| compound | space group | case | functional | remark | result | expt. |
|---|---|---|---|---|---|---|
| BaSi2O2N2 | Pbcn | - | r2SCAN shifted to the HSE06 gap | - | onset of direct absorption at 1 per μm 5.82 eV; calculated onset above band gap 1.38 eV; onset of direct absorption at 10 per μm 6.89 eV; direct absorption at 589 nm 0.00 per μm; efficiency of an ideal solar cell 0.5 μm thick by direct absorption 0.0 % | - |
| amorphous Ta2O5-Bi2O3 (molar ratio 71:29) | - | - | r2SCAN+rVV10 | a learned potential made the glass; this method failed its lab check; its conductivities tend to be low | Allen-Feldman thermal conductivity at 300 K 0.629 W/(m K); thermal diffusivity at 300 K 0.286 mm²/s | - |
| PbCd3C4O12 | R32 | - | DFT (r2SCAN) | - | mean Bader basin volume (Pb) 21.2 Å³; mean Bader basin volume (Cd) 14.7 Å³; mean Bader basin volume (C) 3.2 Å³; mean Bader basin volume (O) 14.3 Å³ | - |
| NaPb2AcSe4 | I4/mmm | - | r2SCAN+rVV10 | - | electron effective mass 0.18 m_e | - |
| PtAgAsS2(100) slab | Cmc21 | terminated by PtAgAsS2 over PtAgAsS2 | DFT (r2SCAN) | - | surface energy 0.83 J/m2 | - |
| Au | Fm-3m | -3% biaxial strain in the (111) plane | DFT-PBEsol | - | resistivity from phonons at 300 K (in the basal plane) 1.964 μΩ cm; resistivity from phonons at 300 K (along c) 2.534 μΩ cm; electron-phonon coupling constant λ 0.161; electrons' mean free path at 300 K 40.47 nm | unstrained Au (Fm-3m): resistivity 2.4 μΩ cm (bulk value), electron–phonon coupling constant 0.13 (femtosecond pump-probe reflectivity); unstrained Au (fcc, Fm-3m): resistivity 2.3 μΩ cm (293 K) |
| NaCa2NpO6 | R3 | - | DFT (r2SCAN) | - | electrons per atom (filled shells, Np 6d) 1.8; band centre from the valence band top (filled shells, Np 6d) -3.01 eV; electrons per atom (filled shells, Np 5f) 3.5; band centre from the valence band top (filled shells, Np 5f) -1.76 eV; electrons per atom (filled shells, O 2p) 4.8; band centre from the valence band top (filled shells, O 2p) -1.68 eV | - |
| NbMgLaCaO6 | Cm | - | DFT (r2SCAN) | - | bulk modulus 151 GPa | - |